Simulation summary

HfS₂ (0001) with an YAg (110) overlayer was studied in r²SCAN+rVV10, where its minimum distance across the interface d_min equals 2.63 Å and its interface dipole barrier equals -1.80 eV.

Al₂₁Si₂P₁₀As₉ (P1, triclinic) (short dopant–dopant distance) was studied in DFT-PBEsol (remark: doubtful), where its pairwise interaction energy ΔE_int (positive = repulsive) equals -0.565 eV.

VRuP₂ (Pmc2₁, orthorhombic) was studied in DFT-r2SCAN, where its ρλ along the worst axis equals 47.5 ×10⁻¹⁶ Ω m².

Hf₅GeN₈ (R3̄m, rhombohedral) was studied in DFT-r2SCAN, where its CBM effective mass equals 0.29 m_e.

Pt₂AgGa₂ (P3̄m1, trigonal) was studied in DFT-PBEsol, where its bulk elastic modulus equals 152 GPa.

Within DFT-r2SCAN, strontium lutetium oxide (Fd3̄m, cubic) is found to have an electric field gradient (EFG) V_zz at strontium nuclei of 0.00 ×10²¹ V/m², an electric field gradient (EFG) V_zz at lutetium nuclei of -21.1 ×10²¹ V/m², an EFG asymmetry (Lu) of 0.00, an unsigned quadrupole coupling constant (QCC) of Lu of 1780 MHz, a frequency of the uppermost Lu NQR line of 381 MHz and an electric field gradient (EFG) V_zz at oxygen nuclei of -2.32 ×10²¹ V/m².

La₂Ni₉Si (Cmmm, orthorhombic) was studied in DFT-r2SCAN, where its volume magnetization μ_0M equals 0.10 T and its spin polarization of the density of states at the Fermi level equals -49 %.

Within PET-OMat-S (machine-learned potential), a neutral vacancy on the aluminum sublattice (10-fold site) in Y₃Ru₂Al₉ (Immm, orthorhombic) (42-atom supercell, elemental reference states) is found to have a defect formation enthalpy ΔH_f of 1.82 eV.